Simulation summary

1L h-BN/CuZn(110); r2SCAN+rVV10; unrelaxed separation energy per unit area: 0.337 J/m²; out-of-plane spacing between the 2D layer and the electrode: 3.472 Å; contact work function: 4.874 eV; ΔE_vac on adding the sheet: -0.631 eV
1L PtSe2/Re(0001); r2SCAN+rVV10; unrelaxed separation energy per unit area: 1.77 J/m²; out-of-plane spacing between the 2D layer and the electrode: 2.37 Å; contact work function: 4.99 eV
1L arsenene/Ir(111); r2SCAN+rVV10 (remark: the sheet didn't stay whole); unrelaxed separation energy per unit area: 2.08 J/m²; out-of-plane spacing between the 2D layer and the electrode: 2.23 Å; contact work function: 5.62 eV; ΔE_vac on adding the sheet: -0.921 eV
monolayer HfSe2 on AuIn2(111); r2SCAN+rVV10; unrelaxed separation energy per unit area: 0.453 J/m²; out-of-plane spacing between the 2D layer and the electrode: 2.753 Å; contact work function: 4.180 eV; ΔE_vac on adding the sheet: 0.736 eV